[r2SCAN+rVV10 shifted to the HSE06 gap] Rb₂K₃AgBr₆ (C2/m): refractive index at 589 nm (along b) = 1.70, refractive index at 589 nm (at 50° from a) = 1.70, refractive index at 589 nm (at 30° from c) = 1.71
[r2SCAN+rVV10 shifted to the HSE06 gap] C₃H₃N₃S₃ (P1̄): refractive index at 589 nm (at 24° from b) = 1.70, refractive index at 589 nm (at 50° from a) = 2.40, refractive index at 589 nm (at 36° from c) = 2.48